Simulation summary

r2SCAN+rVV10 shifted to the HSE06 gap gives Y2OBr3 (space group C2/m) a theoretical optical absorption onset relative to E_g of 0.08 eV, a threshold energy for direct absorption of 10 per micrometer of 1.81 eV and a photovoltaic efficiency limit of a 0.5 μm film from direct optical transitions of 29.1 %. r2SCAN meta-GGA gives BaLa5S8 (space group I-4) a ⟨ε_2^inter⟩ (800–2500 nm) of 2.0. r2SCAN+rVV10 gives Y4As3 (space group R-3m) a modulus of rigidity (G) of 38 GPa and a Young's modulus E of 96 GPa. r2SCAN+U gives FeSb3(PO4)6 (space group R3) a K_0 of 71 GPa. r2SCAN meta-GGA gives Li3Bi2PuSe6 (space group C2/m) a NN Li–Se separation of 2.75 Å, a NN Bi–Se separation of 2.93 Å and a NN Pu–Se separation of 2.94 Å. r2SCAN+rVV10 gives Cs2LiYBr6 (space group R-3m) a splitting of the top two valence bands of 0.01 eV. r2SCAN+rVV10 gives CdS2O3·2H2O (space group P21/c) a theoretical band gap E_g of 3.89 eV. DFT (PBEsol) predicts that SrLa2Cu3Ag3 (space group P-62m) (+1.6% uniaxial strain along [11-20], other dimensions held) has a near-Fermi-level density of states (DOS, window half-width ≈ 0.2 eV) of 0.660 states/eV per atom, an energy relative to the unstrained structure of 1.662 meV atom⁻¹ and a uniaxial normal stress (compression negative) of 1.540 GPa. r2SCAN+rVV10 predicts that Pn-3m Ag2O(100) on Pnma BaCl2(100) has a separation work of 1.06 J/m², a shortest interatomic distance across the interface of 2.44 Å and a dipole potential step across the interface of -0.89 eV. r2SCAN meta-GGA gives a neutral As-on-B antisite (site 1 of 5) in Ga3B5N4As4 (space group Cm) (32-atom cell, from the pure elements) (remark: doubtful) a defect formation enthalpy ΔH_f of 3.73 eV. r2SCAN meta-GGA gives MgCu6Al8 (space group R-3) a spectral reflectance R(λ) at 450 nm of 60 %, a spectral reflectance R(λ) at 550 nm of 58 %, a spectral reflectance R(λ) at 633 nm of 56 % and a spectral reflectance R(λ) at 650 nm of 55 %. r2SCAN meta-GGA predicts that CuAu2 (space group I4/mmm) has an unscreened Drude plasma energy of 8.47 eV, a lowest unscreened intraband plasma energy over electric-field directions of 8.22 eV, a −Re(ε)/Im(ε) at a wavelength of 633 nm of 1.3, a total solar absorptance of an opaque surface of 22 %, a VLT (10 nm film) of 44 % and a hyperbolic bandwidth of 0.00 eV. r2SCAN meta-GGA gives Li3YMn2Zr2N6 (space group Pc) an enthalpy of formation of -1.18 eV per atom. r2SCAN+rVV10 gives the Pt (100) (Fm-3m)/RuTe2 (100) (Pa-3) interface (remark: this method failed a lab check: work of separation) a separation work of 2.55 J/m². HSE06 hybrid DFT predicts that CsRbAl2S4 (space group C2) (-3% uniaxial strain along [010]) has a theoretical min. direct gap of 4.509 eV. r2SCAN+rVV10 gives Mn4CrTe8 (space group C2/m) a K_0 of 44 GPa. r2SCAN meta-GGA gives CoPd2Al3 (space group P4/mmm) a free-carrier plasma frequency of 5.68 eV, an rms Fermi velocity ⟨v_F²⟩^(1/2) of 7.16 ×10⁵ m/s, a product of resistivity and mean free path of 11.7 ×10⁻¹⁶ Ω m², a lowest free-carrier plasma energy of 3.23 eV, a ħω_p (max) of 6.57 eV and a ρ_0λ along the best axis of 8.96 ×10⁻¹⁶ Ω m². r2SCAN meta-GGA predicts that the Cs 3d core level of Cs4SnO4 (space group P21/c) (reference: caesium, in space group 229) has a binding energy E_B (E_VBM = 0) of 723.83 eV, a BE shift of -2.77 eV, a core-level binding energy shift due to initial-state effects of -3.93 eV and a screening contribution to ΔE_B of 1.16 eV. r2SCAN meta-GGA predicts that the ScHfTaO6 (100) surface (space group P42nm) has a molecular H2 adsorption energy (DFT, r2SCAN) of -0.21 eV. DFT-LDA gives YMnPtP2 (space group I-4m2) a near-Fermi-level density of states (DOS, window half-width ≈ 0.2 eV) of 0.511 states/eV per atom. r2SCAN meta-GGA predicts that KLiNb2S6 (space group R3) has an enthalpy of formation of -1.25 eV per atom. r2SCAN+U predicts that CoFe5(PO4)6 (space group R3) has an average atomic basin volume of cobalt from Bader analysis of 7.7 Å3, an average atomic basin volume of iron from Bader analysis of 7.9 Å3, an average atomic basin volume of phosphorus from Bader analysis of 2.8 Å3 and an average atomic basin volume of oxygen from Bader analysis of 14.9 Å3. r2SCAN+rVV10 gives LuPSe4 (space group P-1) a NN P–Se separation of 2.17 Å and a NN Lu–Se separation of 2.78 Å. r2SCAN+rVV10 gives CsSmCdSe3 (space group Cmcm) (remark: 4f levels left out) a theoretical smallest direct gap of 2.56 eV. Experimentally, it has a band gap of 2.45 eV (single crystal, (001) face). DFT (PBEsol) predicts that ZnCdMnNbO6 (space group P1) (no spin) has a theoretical band gap E_g of 0.00 eV. r2SCAN+rVV10 shifted to the HSE06 gap predicts that Na2Pb3Cl8 (space group C2/m) has an a-axis refractive index at 589 nm of 1.95, a real part of the refractive index for E ∥ b at 589 nm of 1.96 and a n(589 nm, E ⊥ ab) of 1.96. r2SCAN meta-GGA predicts that BaHg2ZnF8 (space group P2/m) has a NN Zn–F separation of 2.03 Å, a NN Hg–F separation of 2.24 Å and a NN Ba–F separation of 2.59 Å. r2SCAN+U gives orthorhombic LaFeO3 (space group Pnma) a mass per unit volume of 6.60 g/cm3 and an E_hull (compound itself excluded from the hull) of -80 meV atom⁻¹. As measured, it has a density of 6.631 g/cm³ (perovskite, from unit-cell volume). DFT (PBEsol) gives the point defect W_Ga in rock-salt GaN (1 in 16) (remark: doubtful) an energy of substitution of 1.94 eV. r2SCAN+U shifted to the HSE06 gap gives Ni2VBO6 (space group Pnma) a threshold energy for direct absorption of 1 per micrometer of 3.01 eV, a theoretical optical absorption onset relative to E_g of 0.03 eV, a threshold energy for direct absorption of 10 per micrometer of 3.14 eV, an optical absorption coefficient for vertical transitions at a wavelength of 589 nm of 0.00 per μm and a photovoltaic efficiency limit of a 0.5 μm film from direct optical transitions of 4.4 %. r2SCAN meta-GGA predicts that Sc2ZrRu3Ge3 (space group Amm2) has an enthalpy of formation of -0.85 eV per atom. HSEsol predicts that Ta4Ni3 (space group P6/mmm) has a near-Fermi-level density of states (DOS, window half-width ≈ 0.4 eV) of 0.652 states/eV per atom and an ω_max(Γ) of the simulation cell of 337.6 cm-1.